Computed values

| formula | method | remark | result |
|---|---|---|---|
| amorphous SiC (atomic ratio Si:C = 6:94, ρ = 2.103 g/cm³) | r2SCAN+rVV10 | a learned potential made the glass | harmonic phonon specific heat at 100 K 0.155 J/(g K); harmonic phonon specific heat at 150 K 0.311 J/(g K); harmonic phonon specific heat at 200 K 0.477 J/(g K); harmonic phonon specific heat at 250 K 0.637 J/(g K); harmonic phonon specific heat at 300 K 0.786 J/(g K); harmonic phonon specific heat at 400 K 1.04 J/(g K) |
| amorphous Al63Si32B5 oxynitride with 33% N | r2SCAN+rVV10 | a learned potential made the glass | harmonic phonon specific heat at 500 K 1.00 J/(g K); harmonic phonon specific heat at 600 K 1.07 J/(g K) |
| amorphous GePSeS (atomic ratio Ge:P:Se:S = 30:10:20:40) | r2SCAN+rVV10 | a learned potential made the glass | harmonic phonon specific heat at 100 K 0.255 J/(g K); harmonic phonon specific heat at 150 K 0.329 J/(g K); harmonic phonon specific heat at 200 K 0.374 J/(g K); harmonic phonon specific heat at 250 K 0.401 J/(g K); harmonic phonon specific heat at 300 K 0.418 J/(g K); harmonic phonon specific heat at 400 K 0.438 J/(g K) |
| amorphous tantalum hafnium scandium oxide (Hf/(Ta+Hf+Sc) = 0.36, Sc/(Ta+Hf+Sc) = 0.27) | r2SCAN+rVV10 | a learned potential made the glass | harmonic phonon specific heat at 500 K 0.383 J/(g K); harmonic phonon specific heat at 600 K 0.396 J/(g K) |
| amorphous hafnium titanium zirconium oxide (Hf0.51Ti0.39Zr0.1O2) | r2SCAN+rVV10 | a learned potential made the glass | harmonic phonon specific heat at 500 K 0.439 J/(g K); harmonic phonon specific heat at 600 K 0.455 J/(g K) |
| amorphous Si0.38B0.12C0.5:H (8 at.% H, ρ = 2.698 g/cm³) | r2SCAN+rVV10 | a learned potential made the glass | harmonic phonon specific heat at 100 K 0.149 J/(g K); harmonic phonon specific heat at 150 K 0.322 J/(g K); harmonic phonon specific heat at 200 K 0.495 J/(g K); harmonic phonon specific heat at 250 K 0.653 J/(g K); harmonic phonon specific heat at 300 K 0.787 J/(g K); harmonic phonon specific heat at 400 K 0.988 J/(g K) |
| amorphous Ti-Hf-O (cation ratio Ti:Hf = 92:8) | r2SCAN+rVV10 | a learned potential made the glass | harmonic phonon specific heat at 500 K 0.728 J/(g K); harmonic phonon specific heat at 600 K 0.755 J/(g K) |
| amorphous B0.301C0.699:H (7 at.% H, ρ = 3.063 g/cm³) | r2SCAN+rVV10 | a learned potential made the glass; the glass is under strong stress | harmonic phonon specific heat at 100 K 0.0753 J/(g K); harmonic phonon specific heat at 150 K 0.208 J/(g K); harmonic phonon specific heat at 200 K 0.380 J/(g K); harmonic phonon specific heat at 250 K 0.568 J/(g K); harmonic phonon specific heat at 300 K 0.756 J/(g K); harmonic phonon specific heat at 400 K 1.09 J/(g K) |
| amorphous hafnium barium aluminum oxide (Ba/(Hf+Ba+Al) = 0.18, Al/(Hf+Ba+Al) = 0.16) | r2SCAN+rVV10 | a learned potential made the glass | harmonic phonon specific heat at 100 K 0.132 J/(g K); harmonic phonon specific heat at 150 K 0.190 J/(g K); harmonic phonon specific heat at 200 K 0.237 J/(g K); harmonic phonon specific heat at 250 K 0.272 J/(g K); harmonic phonon specific heat at 300 K 0.297 J/(g K); harmonic phonon specific heat at 400 K 0.331 J/(g K) |
| amorphous tin germanium tungsten oxide (Ge/(Sn+Ge+W) = 0.3, W/(Sn+Ge+W) = 0.2) | r2SCAN+rVV10 | a learned potential made the glass | harmonic phonon specific heat at 500 K 0.454 J/(g K); harmonic phonon specific heat at 600 K 0.472 J/(g K) |
| amorphous SiC (atomic ratio Si:C = 85:15, ρ = 2.364 g/cm³) | r2SCAN+rVV10 | a learned potential made the glass | harmonic phonon specific heat at 500 K 0.870 J/(g K); harmonic phonon specific heat at 600 K 0.898 J/(g K) |
| amorphous titanium tantalum oxide (Ta/(Ti+Ta) = 0.28) | r2SCAN+rVV10 | a learned potential made the glass | harmonic phonon specific heat at 500 K 0.575 J/(g K); harmonic phonon specific heat at 600 K 0.597 J/(g K) |
| amorphous Fe73Co15Ta12 | DFT-r2SCAN | a learned potential made the glass; some cells are partly ordered | harmonic phonon specific heat at 500 K 0.338 J/(g K); harmonic phonon specific heat at 600 K 0.341 J/(g K) |
| amorphous W–Ni–B–P (33 at.% W, 25 at.% Ni, 17 at.% B and 25 at.% P) | DFT-r2SCAN | a learned potential made the glass | harmonic phonon specific heat at 500 K 0.275 J/(g K); harmonic phonon specific heat at 600 K 0.280 J/(g K) |
| amorphous Mo–Co–W–B (44 at.% Mo, 10 at.% Co, 6 at.% W and 40 at.% B) | DFT-r2SCAN | a learned potential made the glass | harmonic phonon specific heat at 500 K 0.359 J/(g K); harmonic phonon specific heat at 600 K 0.368 J/(g K) |
| amorphous P–Se–S (13 at.% P, 24 at.% Se and 63 at.% S) | r2SCAN+rVV10 | a learned potential made the glass | harmonic phonon specific heat at 500 K 0.548 J/(g K); harmonic phonon specific heat at 600 K 0.556 J/(g K) |
| amorphous silicon phosphorus oxide (P/(Si+P) = 0.23) | r2SCAN+rVV10 | a learned potential made the glass | harmonic phonon specific heat at 100 K 0.264 J/(g K); harmonic phonon specific heat at 150 K 0.411 J/(g K); harmonic phonon specific heat at 200 K 0.537 J/(g K); harmonic phonon specific heat at 250 K 0.642 J/(g K); harmonic phonon specific heat at 300 K 0.731 J/(g K); harmonic phonon specific heat at 400 K 0.868 J/(g K) |
| amorphous SiAlZrON (22.9 at.% Si, 11.6 at.% Al, 4.3 at.% Zr, 40.4 at.% O and 20.8 at.% N) | r2SCAN+rVV10 | a learned potential made the glass | harmonic phonon specific heat at 100 K 0.204 J/(g K); harmonic phonon specific heat at 150 K 0.348 J/(g K); harmonic phonon specific heat at 200 K 0.474 J/(g K); harmonic phonon specific heat at 250 K 0.580 J/(g K); harmonic phonon specific heat at 300 K 0.667 J/(g K); harmonic phonon specific heat at 400 K 0.795 J/(g K) |
| amorphous titanium aluminum zirconium silicon oxide (Al/(Ti+Al+Zr+Si) = 0.18, Zr/(Ti+Al+Zr+Si) = 0.18, Si/(Ti+Al+Zr+Si) = 0.05) | r2SCAN+rVV10 | a learned potential made the glass | harmonic phonon specific heat at 100 K 0.219 J/(g K); harmonic phonon specific heat at 150 K 0.360 J/(g K); harmonic phonon specific heat at 200 K 0.475 J/(g K); harmonic phonon specific heat at 250 K 0.564 J/(g K); harmonic phonon specific heat at 300 K 0.631 J/(g K); harmonic phonon specific heat at 400 K 0.720 J/(g K) |
| amorphous Zn-Sn-O (cation ratio Zn:Sn = 55:45) | r2SCAN+rVV10 | a learned potential made the glass | harmonic phonon specific heat at 100 K 0.190 J/(g K); harmonic phonon specific heat at 150 K 0.276 J/(g K); harmonic phonon specific heat at 200 K 0.341 J/(g K); harmonic phonon specific heat at 250 K 0.389 J/(g K); harmonic phonon specific heat at 300 K 0.423 J/(g K); harmonic phonon specific heat at 400 K 0.467 J/(g K) |
| amorphous Zr–Au–Cu (71 at.% Zr, 19 at.% Au and 10 at.% Cu) | DFT-r2SCAN | a learned potential made the glass | harmonic phonon specific heat at 500 K 0.227 J/(g K); harmonic phonon specific heat at 600 K 0.228 J/(g K) |
| amorphous indium silicon tin oxide (Si/(In+Si+Sn) = 0.18, Sn/(In+Si+Sn) = 0.08) | r2SCAN+rVV10 | a learned potential made the glass | harmonic phonon specific heat at 100 K 0.173 J/(g K); harmonic phonon specific heat at 150 K 0.251 J/(g K); harmonic phonon specific heat at 200 K 0.312 J/(g K); harmonic phonon specific heat at 250 K 0.357 J/(g K); harmonic phonon specific heat at 300 K 0.391 J/(g K); harmonic phonon specific heat at 400 K 0.436 J/(g K) |
| amorphous niobium hafnium yttrium zirconium oxide (Hf/(Nb+Hf+Y+Zr) = 0.26, Y/(Nb+Hf+Y+Zr) = 0.2, Zr/(Nb+Hf+Y+Zr) = 0.06) | r2SCAN+rVV10 | a learned potential made the glass | harmonic phonon specific heat at 100 K 0.167 J/(g K); harmonic phonon specific heat at 150 K 0.250 J/(g K); harmonic phonon specific heat at 200 K 0.314 J/(g K); harmonic phonon specific heat at 250 K 0.362 J/(g K); harmonic phonon specific heat at 300 K 0.397 J/(g K); harmonic phonon specific heat at 400 K 0.443 J/(g K) |
| amorphous Ge23Sb20S38Te19 | r2SCAN+rVV10 | a learned potential made the glass | harmonic phonon specific heat at 500 K 0.314 J/(g K); harmonic phonon specific heat at 600 K 0.316 J/(g K) |